| crystal | symmetry | method | remark | c11 [GPa] | c12 [GPa] | c13 [GPa] | c33 [GPa] | c44 [GPa] |
|---|---|---|---|---|---|---|---|---|
| YZnGa3 | I4mm | PET-OMAD-S (machine-learned potential) | - | 82.16 | 86.38 | 52.51 | 129.9 | -9.35 |
| Rh3PtAl4 | P4/mmm, tetragonal | GGA-PBEsol | doubtful: the cell is unstable against strain in DFT | 217.1 | 251.6 | 159.5 | 313.5 | 109.8 |